Calculated properties

When the H self-interstitial in LiMg$_4$Os$_2$H$_{13}$ (lithium magnesium osmium hydride) [P6$_3$/mmc] is calculated with r²SCAN with HSE06 band edges, the charge-state transition level (+/-) referenced to the VBM is 2.89 eV and the charge-state transition level (+/-) under the CBM is 1.70 eV.

When a film of TiAl(101) on BaO-terminated BaTiO$_3$(001) is calculated with r²SCAN+rVV10 with HSE06 band edges (remark: the interface didn't stay intact), the Schottky barrier Φ$_n$ is 0.14 eV.